We ran r2SCAN with HSE06 band edges on Fe on In's site in In2S3 [I41/amd] (site 16h at 0 0.02 0.67) and found that its transition level above valence band (+3/+2) is 0.07 eV, its transition level below conduction band (+3/+2) is 1.80 eV, its transition level above valence band (+2/+1) is 0.08 eV, its transition level below conduction band (+2/+1) is 1.79 eV, its transition level above valence band (+1/0) is 0.49 eV and its transition level below conduction band (+1/0) is 1.37 eV.

When a Sn-on-In antisite (SnIn) in In2SnO5 [Cmcm] is calculated with r2SCAN with HSE06 band edges, the transition level above valence band (+1/0) is 2.89 eV and the transition level below conduction band (+1/0) is 0.03 eV.

We ran HSE06 on Zr on the Sc site (ZrSc) in Sc2In4O9 [P-3c1] and found that its transition level above valence band (+1/0) is 3.99 eV and its transition level below conduction band (+1/0) is 0.02 eV.

When a vacancy–C defect pair (VO–CN) in Si2N2O [Cmc21] is calculated with PBE0, the transition level above valence band (+2/+1) is 0.97 eV, the transition level above valence band (+1/0) is 2.29 eV, the transition level above valence band (0/-1) is 3.07 eV and the transition level above valence band (-1/-2) is 6.82 eV.

When the vacancy (VSi) in Si is calculated with r2SCAN, the transition level above valence band (+2/+1) is -0.12 eV, the transition level above valence band (+1/0) is 0.06 eV and the transition level above valence band (0/-1) is 0.46 eV.

When Mg on Al's site in In2AlSb3 [I-4m2] is calculated with HSE06, the transition level above valence band (0/-1) is 0.02 eV and the transition level below conduction band (0/-1) is 0.91 eV.

We ran r2SCAN+rVV10 with HSE06 band edges on F on the S site (FS) in ordered Mg0.2Cd0.8S [R3m] (on the 3a site, fractional coordinates 0, 0, 0.35) and found that its transition level above valence band (+1/-1) is 2.12 eV and its transition level below conduction band (+1/-1) is 0.27 eV.

When O vacancy in Cu3Ta7O19 [P63/m] (site 4e at 0 0 0.16) is calculated with HSE06 (remark: further charges may be stable), the transition level above valence band (+2/+1) is 1.50 eV, the transition level below conduction band (+2/+1) is 0.92 eV, the transition level above valence band (+1/0) is 1.79 eV and the transition level below conduction band (+1/0) is 0.62 eV.

When N on the Te site (NTe) in CsHoZnTe3 [Cmcm] (8f site at (0, 0.38, 0.56)) is calculated with DD-RSH-CAM (remark: 4f levels left out), the transition level above valence band (+1/-1) is 0.51 eV and the transition level below conduction band (+1/-1) is 1.92 eV.

When a H interstitial (H(i)) in alpha-V2O5 [Pmmn] is calculated with HSE06, the transition level above valence band (+1/0) is 2.39 eV and the transition level below conduction band (+1/0) is 0.98 eV.

When a S-on-N antisite (SN) in P2N6H10S [P21/c] is calculated with HSE06, the transition level above valence band (+1/-1) is 2.78 eV and the transition level below conduction band (+1/-1) is 2.87 eV.

When Co on the Zn site (CoZn) in ZnTi(BO3)2 [P21/c] is calculated with r2SCAN with HSE06 band edges (remark: further charges may be stable; Its formation energy is below zero at every Fermi level, so either the crystal takes up this defect in bulk, or a competing phase that would limit it isn't listed), the transition level above valence band (+2/+1) is 0.94 eV, the transition level below conduction band (+2/+1) is 3.44 eV, the transition level above valence band (+1/0) is 1.72 eV and the transition level below conduction band (+1/0) is 2.67 eV.

We ran PBE0 on a vacancy–Sn defect pair (VO–SnHf) in monoclinic HfO2 [P21/c] and found that its transition level above valence band (+2/0) is 3.40 eV, its transition level above valence band (0/-1) is 5.06 eV and its transition level above valence band (-1/-2) is 5.46 eV.

We ran DD-RSH-CAM on a H interstitial (H(i)) in zircon LuVO4 and found that its transition level above valence band (+1/0) is 3.38 eV and its transition level below conduction band (+1/0) is 2.61 eV.

We ran HSE06 on a Cl-on-O antisite (ClO) in Na2Ca3B5O8(SO4)2(OH)2Cl [C2/c] (8f site at (0.22, 0.03, 0.39)) and found that its transition level above valence band (+1/-1) is 4.66 eV and its transition level below conduction band (+1/-1) is 2.85 eV.

We ran DD-RSH-CAM on F on the Te site (FTe) in Ga2TeS2 [Cc] and found that its transition level above valence band (+1/-1) is 1.73 eV and its transition level below conduction band (+1/-1) is 1.18 eV.